Simulation summary

DFT-r2SCAN run on Ti5N2 (space group No. 15), single tungsten impurity atom finished: heat of solution of W = 0.86 eV, heat of solution of W at saturation = 0.97 eV, change of volume by one atom of W = -1.7 Å³